First-principles data

Formula & Space group & Functional & Result \\
\hline
cubic Br$_{3}$CsGe & - & DFT (LDA) & volume of the unit cell (Z = 1) 157.7 Å³ \\
rhombohedral AsB$_{5}$P$_{2}$Sb$_{2}$ & R3m, no. 160 & PET-OMat-S (machine-learned potential) & unit cell volume (hexagonal axes, 30 atoms) 444.4 Å³; volume per atom 14.81 Å³ \\
Sn2NP & R-3m & DFT-PBE & conventional cell volume (hexagonal axes) 214.9 Å³; number of formula units Z 3; volume per atom 17.91 Å³ \\
cubic Re$_{3}$Si & Fm-3m, no. 225 & DFT-PBEsol & volume of the conventional unit cell (Z = 4) 223.2 Å³; volume per atom 13.95 Å³ \\
CeCo4P2 & Cmmm & DFT-r2SCAN & unit cell volume 192.4 Å³; number of atoms in the cell 14 \\
CsCl-type CaCd & - & PET-OMat-S (machine-learned potential) & unit cell volume 57.11 Å³; number of atoms in the cell 2; volume per atom 28.56 Å³ \\
trigonal AlAs$_{2}$Ga$_{2}$P & P3m1, no. 156 & SevenNet-l3i5 (machine-learned potential) & unit cell volume (6 atoms) 135.7 Å³ \\
monoclinic Br$_{6}$Ge$_{2}$Zn & C2/c, no. 15 & r²SCAN+rVV10 & unit cell volume (36 atoms) 1078 Å³; volume per atom 29.95 Å³ \\
orthorhombic Fe$_{2}$Ir$_{2}$YZr & Imm2, no. 44 & DFT-r2SCAN & volume of the conventional unit cell (Z = 2) 198.8 Å³ \\
monoclinic AsSb$_{2}$SeY$_{4}$ & P2/m, no. 10 & r²SCAN+rVV10 & cell volume 213.8 Å³; number of formula units Z 1 \\
monoclinic Fr$_{2}$GeS$_{4}$ & C2/m, no. 12 & r²SCAN+rVV10 & unit cell volume 925.7 Å³; number of atoms in the cell 28 \\
cubic GeRu$_{2}$Si & Fm-3m, no. 225 & DFT-PBEsol & unit cell volume 206.4 Å³; number of formula units Z 4; volume per atom 12.90 Å³ \\